| Crystal | Space group | Functional | Energy above the mixture of competing phases (RPA) [meV atom⁻¹] |
|---|---|---|---|
| CdBeGe2P4 | #82 | the RPA on the rivals' mixture (on r2SCAN's orbitals) | 43 |